Computed values

compound & space group & system & functional & remark & result \\
\hline
MnSe5 & P2/m & - & r2SCAN+rVV10 & - & calculated layer band gap 0.67 eV; calculated layer least direct gap 0.88 eV \\
Rb3H2I & P-3m1, #164 & - & r2SCAN+rVV10 & - & formation energy -0.72 eV/atom \\
V2FeIr9 & P4/mmm, #123 & - & r2SCAN meta-GGA & - & field gradient Vzz (V) 0.23 ×10²¹ V/m²; field gradient's asymmetry (V) 0.23; quadrupole coupling size (V) 0.284 MHz; highest NQR line (V) 0.060 MHz; field gradient Vzz (Fe) -0.69 ×10²¹ V/m² \\
cubic sodium tetraselenoantimonate & - & - & r2SCAN+rVV10 & - & field gradient Vzz (Na) -0.55 ×10²¹ V/m²; field gradient's asymmetry (Na) 0.00; quadrupole coupling size (Na) 1.40 MHz; highest NQR line (Na) 0.698 MHz; field gradient Vzz (Sb) 0.00 ×10²¹ V/m²; field gradient Vzz (Se) 45.4 ×10²¹ V/m² \\
TmOI(001) grown on monoclinic Ga2O3(100) & - & - & r2SCAN+rVV10 with HSE06 band edges & 4f levels left out & valence offset (film less substrate) 1.68 eV; conduction offset (film less substrate) 1.52 eV \\
SnNI & P4/nmm & - & rVV10 & - & lowest optical phonon at the zone centre (negative if imaginary) -49.67 cm⁻¹ \\
Hg4Te3S & P-4m2, #115 & (100) slab & r2SCAN meta-GGA & - & surface energy 0.15 J/m2 \\
Sr3Os2O10 & C2/m, #12 & - & HSE06 hybrid DFT & - & calculated least direct gap 1.53 eV; calculated band gap with spin-orbit coupling 1.30 eV; calculated least direct gap with spin-orbit coupling 1.43 eV \\
Nb4WCr3N4 & Amm2 & +0.5% uniaxial strain along [100] & r2SCAN meta-GGA & - & density of states within about 0.4 eV of the Fermi level 0.351 states/eV per atom; energy relative to the unstrained cell 0.427 meV/atom; uniaxial stress, positive in tension 2.324 GPa \\
Zn2ScSbO6 & R3, #146 & - & r2SCAN meta-GGA & - & strongest Raman line above 50 cm⁻¹ 720 cm⁻¹; scattering efficiency of the strongest Raman line above 50 cm⁻¹ 133.0 10⁻⁹ per cm and steradian; scattering efficiency of all the Raman lines above 50 cm⁻¹, longitudinal ones aside 346.2 10⁻⁹ per cm and steradian; share of the strongest Raman line in the spectrum's area 38 %; highest vibration at Γ, without the longitudinal shift 720 cm⁻¹ \\
Rb2LiCrO4 & Fddd & - & r2SCAN+U & - & volume 17.6 Å³/atom \\
CuP15 & P-1, #2 & - & r2SCAN+rVV10 & - & nearest neighbours (P–P) 2.16 Å; nearest neighbours (Cu–P) 2.30 Å \\
MgTaO & Cm, #8 & - & PET-MAD, harmonic, on a structure that the potential relaxed and DFT didn't & - & lowest optical phonon at Γ (negative if imaginary) by a learned potential 7 cm⁻¹; highest phonon at Γ without the LO shift by a learned potential 751 cm⁻¹; lowest phonon among the waves that double the cell (negative if imaginary) by a learned potential 3 cm⁻¹; most imaginary phonon (negative, or 0 if there is none) by a learned potential 0 cm⁻¹; top of the phonon spectrum by a learned potential 751 cm⁻¹; mean phonon frequency by a learned potential 305 cm⁻¹ \\
Mg2FeWO6 & P21/c & - & r2SCAN+U & - & distance to the next valence band of its spin 0.00 eV \\
Ba4SrO5 & I4/mmm & - & HSE06 hybrid DFT & - & calculated least direct gap 3.42 eV; density 5.83 g/cm³; energy above competing phases 18 meV/atom \\
CuSeO4·5H2O & P-1, #2 & (001) slab, a half-occupied layer of Cu termination above O & r2SCAN+rVV10 & - & filled surface states above valence top 0.21 eV; empty surface states below conduction bottom 0.79 eV; tensile surface stress averaged over directions 0.1 N/m \\
Nb2Cr4Si5 & Ibam, #72 & - & r2SCAN meta-GGA & - & log moment slope with log volume 5.51; hydrostatic bulk modulus 164 GPa \\
Zn2SeS & P3m1, #156 & - & r2SCAN meta-GGA & - & Frohlich mass (hole) 0.74 m_e; Frohlich mass (electron) 0.17 m_e \\
ZnInGaGeN4 & Pm, #6 & - & r2SCAN meta-GGA & without LO-TO splitting & highest zone-center phonon 744 cm-1 \\
FeB-type titanium monoboride & - & - & r2SCAN meta-GGA & - & phonon energy below which half of the resistivity at 77 K lies 31 meV \\
Ag3NbCl8 & C222, #21 & - & r2SCAN+rVV10 & - & hole mass (along c) 0.70 m_e; hole mass (along b) 1.0 m_e \\
BaSi4O9 & P321, #150 & Ba-site vacancy (VBa) & HSE06 hybrid DFT & - & transition level above valence band (0/-2) 1.24 eV; transition level below conduction band (0/-2) 5.21 eV \\
AgCd2GaSe4 & Pm, #6 & - & r2SCAN+rVV10 & - & electrons per atom (filled shells, Ag 4d) 9.8; band centre from the Fermi level (filled shells, Ag 4d) -3.67 eV; electrons per atom (filled shells, Cd 4d) 10; band centre from the Fermi level (filled shells, Cd 4d) -9.07 eV; electrons per atom (filled shells, Ga 4s) 1.1; band centre from the Fermi level (filled shells, Ga 4s) -8.32 eV \\
K2HfOsO6 & Fm-3m, #225 & - & r2SCAN meta-GGA & - & states at Fermi level with spin-orbit coupling 0.32 per eV per atom; cohesive energy with spin-orbit coupling 5.50 eV/atom \\
glassy Ge0.32As0.38Te0.3 & - & - & r2SCAN+rVV10 & a learned potential made the glass & harmonic heat capacity (100 K) 0.198 J/(g K); harmonic heat capacity (150 K) 0.234 J/(g K); harmonic heat capacity (200 K) 0.251 J/(g K); harmonic heat capacity (250 K) 0.260 J/(g K); harmonic heat capacity (300 K) 0.265 J/(g K); harmonic heat capacity (400 K) 0.270 J/(g K) \\
SrFePuO6 & P-31c, #163 & - & r2SCAN+U & - & effective density of valence states at 300 K 5.1e+20 per cm³; distance to the next valence band of its spin 0.00 eV; distance to the valence top of the other spin 0.31 eV \\
Nd2Ta2O7Cl2 & C2/m & - & r2SCAN meta-GGA & - & bulk modulus 141 GPa \\
Na2CdBr4 & Cmmm, #65 & - & r2SCAN+rVV10 & - & energy above hull 5 meV/atom; cohesive energy 2.83 eV/atom; density 4.01 g/cm³ \\
V2NiSi2 & P4/mbm, #127 & cell parameters taken from Ti2NiSi2 & HSE06 hybrid DFT & - & density of states within about 0.2 eV of the Fermi level 0.511 states/eV per atom \\
CaIn2SnO6 & R3, #146 & neutral In-site vacancy (VIn) (site 1 of 2), periodic cell with 30 atoms & DFT-LDA & doubtful: the cell, or its vacuum, may be too small for this result & largest spin moment on one atom 0.560 μB \\
Y2SSe2 & Immm, #71 & (010) slab, 5.6 Å slab & GGA-PBEsol & - & calculated smallest direct gap 1.647 eV \\
C10H8AgCuN5O8 & P-1, #2 & - & r2SCAN+rVV10 & - & electron density of states mass 10 m_e; effective density of conduction states at 300 K 8.5e+20 per cm³; distance to the next conduction band of its spin 0.22 eV; distance to the conduction bottom of the other spin 0.20 eV; hole mass 18 m_e; hole density of states mass 6.9 m_e \\